Computed values

Crystal & Space group & observed & Functional & Result \\
\hline
lithium manganese arsenate & Pnma & - & r²SCAN+U & shear modulus of elasticity 41.0 GPa; Young's modulus E 106 GPa; negative ratio of transverse to axial strain 0.29; ρ_calc 4.10 g/cm^3; B 82.9 GPa; A^U 0.22 \\
Cd₃Zn₂TeSe₄ & Imm2 & - & r²SCAN+rVV10 & shear modulus of elasticity 18.8 GPa; Young's modulus E 50.7 GPa; negative ratio of transverse to axial strain 0.35; ρ_calc 5.64 g/cm^3; B 54.5 GPa; A^U 1.1 \\
lanthanum rhodium gallium germanide La₃RhGa₃Ge₂ & P-62m & - & DFT-r2SCAN & shear modulus of elasticity 39.2 GPa; Young's modulus E 99.6 GPa; negative ratio of transverse to axial strain 0.27; ρ_calc 7.17 g/cm^3; B 71.4 GPa; A^U 1.1 \\
lithium iron chromium oxide Li₃FeCr₂O₆ & C2/m & - & r²SCAN+U & shear modulus of elasticity 84 GPa; Young's modulus E 209 GPa \\
Sc-Ru-Al-Sn compound Sc₃RuAl₃Sn₂ & P-62m & - & DFT-r2SCAN & shear modulus of elasticity 58.3 GPa; Young's modulus E 144 GPa; negative ratio of transverse to axial strain 0.23; ρ_calc 5.22 g/cm^3; B 89.0 GPa; A^U 0.26 \\
cobalt nickel silicide CoNiSi₄ & R-3m & - & DFT-r2SCAN & shear modulus of elasticity 87.7 GPa; Young's modulus E 228 GPa; negative ratio of transverse to axial strain 0.30; ρ_calc 5.03 g/cm^3; B 188 GPa; A^U 0.67 \\
Rb₂SbCl₃F₂ & P-1 & - & r²SCAN+rVV10 & shear modulus of elasticity 9.5 GPa; Young's modulus E 24.7 GPa; negative ratio of transverse to axial strain 0.31; ρ_calc 3.57 g/cm^3; B 21.1 GPa; A^U 0.49 \\
iron cobalt platinum nitride Fe₂CoPtN & P4/mmm & - & DFT-r2SCAN & shear modulus of elasticity 93.3 GPa; Young's modulus E 244 GPa; negative ratio of transverse to axial strain 0.31; ρ_calc 11.2 g/cm^3; B 214 GPa; A^U 0.35 \\
strontium bismuth oxide SrBi₂O₆ & P-31m & - & DFT-r2SCAN & shear modulus of elasticity 38 GPa; Young's modulus E 98 GPa \\
ZrPt5P & P4/mmm & - & DFT-r2SCAN & shear modulus of elasticity 62.1 GPa; Young's modulus E 171 GPa; negative ratio of transverse to axial strain 0.38; ρ_calc 16.4 g/cm^3; B 229 GPa; A^U 0.52 \\
elpasolite Cs₂KBiF₆ & - & - & DFT-r2SCAN & shear modulus of elasticity 15.1 GPa; Young's modulus E 39.4 GPa; negative ratio of transverse to axial strain 0.30; ρ_calc 4.73 g/cm^3; B 32.6 GPa; A^U 1.6 \\
Sb8S3 & R-3m & - & r²SCAN+rVV10 & shear modulus of elasticity 23.6 GPa; Young's modulus E 58.8 GPa; negative ratio of transverse to axial strain 0.24; ρ_calc 5.80 g/cm^3; B 31.2 GPa; A^U 3.1 \\
silicon(IV) oxide & Cmcm & SiO2 (amorphous): Poisson's ratio = 0.17; SiO2 (amorphous, fused quartz glass): density = 2.2 g/cm³ (293 K); SiO2 (amorphous, fused silica): Young's modulus = 72 GPa (fibre); SiO2 (amorphous, vitreous): shear modulus = 31 GPa (298 K); SiO2 (phase not stated): bulk modulus = 37.8 GPa (298 K, crystalline, molar volume 22.69 cm3) & DFT-r2SCAN & shear modulus of elasticity 51.4 GPa; Young's modulus E 136 GPa; negative ratio of transverse to axial strain 0.32; ρ_calc 1.88 g/cm^3; B 126 GPa; A^U 0.72 \\
YbCuSb2 & P4/nmm & - & DFT-r2SCAN & shear modulus of elasticity 27.1 GPa; Young's modulus E 70.7 GPa; negative ratio of transverse to axial strain 0.30; ρ_calc 8.75 g/cm^3; B 59.1 GPa; A^U 0.82 \\
calcium tin selenide CaSnSe₂ & P4/mmm & - & DFT-r2SCAN & shear modulus of elasticity 30 GPa; Young's modulus E 77 GPa \\
Ta-W compound TaW₃ & P4/mmm & - & DFT-r2SCAN & shear modulus of elasticity 131 GPa; Young's modulus E 342 GPa; negative ratio of transverse to axial strain 0.30; ρ_calc 18.6 g/cm^3; B 292 GPa; A^U 0.09 \\